compound & space group & method & remark & result \\
\hline
Sr4SbPO & I4mm & HSE06 + spin-orbit coupling & - & electrical conductivity per relaxation time σ/τ of the undoped material at 900 K 0.00019 ×10¹⁸ per Ω m s \\
strontium germanide (Sr$_{5}$Ge$_{3}$) & I4/mcm & r2SCAN + spin-orbit coupling & The undoped crystal's own electrons and holes change the coefficient by 10 μV/K or more up to 10²¹ per cm³ at 300 K, up to 10²¹ at 600 K and up to 10²¹ at 900 K, and the second set's often at heavier doping and lower temperature too. Those values, of which some even have their sign reversed, hang on the overlap, and on giving electrons and holes the same relaxation time. r2SCAN can close a real gap. HSE06 gives these bands no gap & relaxation-time-normalized electrical conductivity of the undoped crystal parallel to the a axis at 300 K 36 ×10¹⁸ per Ω m s; relaxation-time-normalized electrical conductivity of the undoped crystal parallel to the a axis at 600 K 39 ×10¹⁸ per Ω m s; relaxation-time-normalized electrical conductivity of the undoped crystal parallel to the a axis at 900 K 43 ×10¹⁸ per Ω m s; undoped conductivity σ along lattice vector c divided by scattering time τ at 300 K 7.5 ×10¹⁸ per Ω m s; undoped conductivity σ along lattice vector c divided by scattering time τ at 600 K 9.0 ×10¹⁸ per Ω m s; undoped conductivity σ along lattice vector c divided by scattering time τ at 900 K 11 ×10¹⁸ per Ω m s \\
calcium bismuth oxide (CaBi$_{2}$O$_{5}$) & Cmcm & r2SCAN + spin-orbit coupling & The undoped crystal's own electrons and holes change the coefficient by 10 μV/K or more up to 10²¹ per cm³ at 300 K, up to 10²¹ at 600 K and up to 10²¹ at 900 K, and the second set's often at heavier doping and lower temperature too. Those values, of which some even have their sign reversed, hang on the overlap, and on giving electrons and holes the same relaxation time. r2SCAN can close a real gap. HSE06 gives these bands no gap & undoped conductivity σ along lattice vector c divided by scattering time τ at 300 K 87 ×10¹⁸ per Ω m s; undoped conductivity σ along lattice vector c divided by scattering time τ at 600 K 82 ×10¹⁸ per Ω m s; undoped conductivity σ along lattice vector c divided by scattering time τ at 900 K 77 ×10¹⁸ per Ω m s \\
potassium neodymium telluride (KNdTe$_{2}$) & R$\bar{3}$m & hybrid DFT (HSE06) & - & electrical conductivity per relaxation time σ/τ of the undoped material at 900 K 0.00010 ×10¹⁸ per Ω m s \\